[r2SCAN+rVV10] PbCl2 in Fm-3m: theoretical density = 5.48 g/cm^3, E_compound − E_competing phases = 34 meV atom⁻¹, E_coh per atom = 3.34 eV per atom [experiment: PbCl2 (Pnma): cohesive energy 2.7 eV per atom; PbCl2 (cotunnite, Pnma): density 5.85 g/cm³]
[r2SCAN+U] Fe3O4 in C2/m, no. 12: theoretical density = 5.11 g/cm^3, E_compound − E_competing phases = 77 meV atom⁻¹ [experiment: Fe3O4 (Fd-3m): density 5.18 g/cm³ (298 K)]